HSE06 hybrid DFT run on monoclinic zirconia (space group P2₁/c), tantalum–vacancy complex (Ta_Zr–Vac_O) finished: binding energy (positive if they attract) (Ta_Zr(+1) + v_O(+2) → Ta_Zr–v_O(+3)) = -0.32 eV, binding energy (positive if they attract) (Ta_Zr(+1) + v_O(+1) → Ta_Zr–v_O(+2)) = -0.07 eV, binding energy (positive if they attract) (Ta_Zr(+1) + v_O(0) → Ta_Zr–v_O(+1)) = 0.34 eV, binding energy (positive if they attract) (Ta_Zr(0) + v_O(0) → Ta_Zr–v_O(0)) = 0.55 eV, binding energy (positive if they attract) (Ta_Zr(0) + v_O(-1) → Ta_Zr–v_O(-1)) = 0.65 eV
r2SCAN meta-GGA run on monoclinic hafnium oxide, carbon–yttrium complex (C_O–Y_Hf) (remark: C_O–Y_Hf(+5) has rearranged away from the named sites; C_O–Y_Hf(+5) may not be converged; the host may rearrange around C_O(+6); C_O(+6) may not be converged) finished: binding energy (positive if they attract) (C_O(+6) + Y_Hf(-1) → C_O–Y_Hf(+5)) = 1.50 eV
HSE06 hybrid DFT run on wurtzite gallium nitride, phosphorus–vacancy complex (P_N–Vac_Ga) (remark: P_N–v_Ga(0) can rearrange into a lower defect; P_N–v_Ga can rearrange into a lower defect) finished: binding energy (positive if they attract) (Fermi level at the valence band's top) = 1.42 eV, binding energy (positive if they attract) (between neutral defects) = 2.31 eV
HSE06 hybrid DFT run on 2H-tungsten diselenide, phosphorus–hydrogen complex (P_Se–Hᵢ) finished: binding energy (positive if they attract) (P_Se(-1) + H_i(+1) → P_Se–H_i(0)) = 1.46 eV
PBE0 run on HZO (HfZrO₄) (space group Pc), fluorine–silicon complex (F_O–Si_Hf), chemically ordered alloy (remark: some electrons of Si_Hf(-2) may be the host's own) finished: binding energy (positive if they attract) (F_O(+1) + Si_Hf(-2) → F_O–Si_Hf(-1)) = 0.65 eV
HSE06 hybrid DFT run on θ-Al2O3 (space group C2/m), interstitial H next to interstitial H finished: binding energy (positive if they attract) (H_i(+1) + H_i(+1) → H_i–H_i(+2)) = -0.44 eV, binding energy (positive if they attract) (H_i(-1) + H_i(+1) → H_i–H_i(0)) = 1.34 eV, binding energy (positive if they attract) (H_i(-1) + H_i(-1) → H_i–H_i(-2)) = -0.10 eV
HSE06 hybrid DFT run on wurtzite zinc oxide, indium–nitrogen complex (In_Zn–N_O) finished: binding energy (positive if they attract) (Fermi level at mid-gap) = 0.79 eV, binding energy (positive if they attract) (Fermi level at the conduction band's bottom) = 0.91 eV, binding energy (positive if they attract) (between neutral defects) = 2.05 eV
PBE0 run on monoclinic gallium oxide, sulfur–gallium complex (S_O–Gaᵢ) (remark: S_O–Ga_i(+7) may not be converged; S_O(+4) may not be converged; the host may rearrange around S_O(+4)) finished: binding energy (positive if they attract) (S_O(+4) + Ga_i(+3) → S_O–Ga_i(+7)) = -2.48 eV
r2SCAN meta-GGA run on 4H-silicon carbide (space group P6₃mc), chlorine–nitrogen complex (Cl_C–N_C) (remark: Cl_C–N_C(+4) may not be converged) finished: binding energy (positive if they attract) (Cl_C(+3) + N_C(+1) → Cl_C–N_C(+4)) = -1.23 eV
PBE0 run on cubic yttrium oxide, calcium–vacancy complex (Ca_Y–Vac_Y) (remark: the host may rearrange around Ca_Y–v_Y(+1); the host may rearrange around v_Y(+2); a lower state of v_Y(+2) may be missing) finished: binding energy (positive if they attract) (Ca_Y(-1) + v_Y(+2) → Ca_Y–v_Y(+1)) = 0.74 eV
PBE0 run on IGZO (InGaZnO₄) (space group P2/m), magnesium–vacancy complex (Mg_Zn–Vac_Ga), chemically ordered alloy (remark: v_Ga can rearrange into a lower defect) finished: binding energy (positive if they attract) (Mg_Zn(0) + v_Ga(-3) → Mg_Zn–v_Ga(-3)) = 0.02 eV
r2SCAN meta-GGA run on h-boron nitride (space group P6₃/mmc), boron–boron complex (B_N–B_N) finished: binding energy (positive if they attract) (B_N(0) + B_N(0) → B_N–B_N(0)) = 3.41 eV, binding energy (positive if they attract) (B_N(-1) + B_N(0) → B_N–B_N(-1)) = 2.88 eV, binding energy (positive if they attract) (B_N(-1) + B_N(-1) → B_N–B_N(-2)) = 1.21 eV
PBE0 run on beta-silicon nitride, germanium–vacancy complex (Ge_Si–Vac_N) finished: binding energy (positive if they attract) (Ge_Si(0) + v_N(+3) → Ge_Si–v_N(+3)) = 0.24 eV, binding energy (positive if they attract) (Ge_Si(0) + v_N(+1) → Ge_Si–v_N(+1)) = 1.04 eV, binding energy (positive if they attract) (Ge_Si(0) + v_N(0) → Ge_Si–v_N(0)) = 1.17 eV, binding energy (positive if they attract) (Ge_Si(0) + v_N(-1) → Ge_Si–v_N(-1)) = 1.21 eV, binding energy (positive if they attract) (Ge_Si(0) + v_N(-2) → Ge_Si–v_N(-2)) = 1.52 eV, binding energy (positive if they attract) (Ge_Si(-2) + v_N(-1) → Ge_Si–v_N(-3)) = 1.18 eV
HSE06 hybrid DFT run on zinc-blende AlAs (space group F-43m), O on As's site next to O on As's site (remark: the host may rearrange around O_As–O_As(-2)) finished: binding energy (positive if they attract) (O_As(-1) + O_As(-1) → O_As–O_As(-2)) = 0.45 eV
r2SCAN meta-GGA run on silicon-I, carbon–sodium complex (C_Si–Naᵢ) finished: binding energy (positive if they attract) (C_Si(0) + Na_i(+1) → C_Si–Na_i(+1)) = -0.40 eV
HSE06 hybrid DFT run on rutile germanium dioxide (space group P4₂/mnm), fluorine–vacancy complex (F_O–Vac_O) finished: binding energy (positive if they attract) (F_O(+1) + v_O(+2) → F_O–v_O(+3)) = -0.48 eV, binding energy (positive if they attract) (F_O(+1) + v_O(0) → F_O–v_O(+1)) = 0.49 eV, binding energy (positive if they attract) (F_O(+1) + v_O(0) + e⁻ → F_O–v_O(0)) = 0.57 eV